- Cs₂AgScCl₆ in Fm3̄m, cubic: r2SCAN+rVV10 cell volume (Z = 4) 1117 Å³, volume per atom 27.93 Å³
- RbCdSbBr₂Cl₄ in C2, monoclinic: r2SCAN cell volume (Z = 2) 621.2 Å³
- S in P3121: r2SCAN+rVV10 cell volume (3 atoms) 74.08 Å³, volume per atom 24.69 Å³
- TlAuCl4 in C2/c: r2SCAN+rVV10 cell volume 649.2 Å³, number of atoms in the cell 24
- zinc-blende AlP in F-43m: LDA cell volume (8 atoms) 160.7 Å³, volume per atom 20.09 Å³
- RbNaH₂O₂ in Pm, monoclinic: PBE+D4 cell volume 99.73 Å³, number of atoms in the cell 6
- 2H-SnS2 in P-3m1: PET-OMat-S+D3(BJ) (machine-learned potential) cell volume (3 atoms) 67.82 Å³
- YIn7N8 in Cmmm: PBEsol cell volume (Z = 2) 409.2 Å³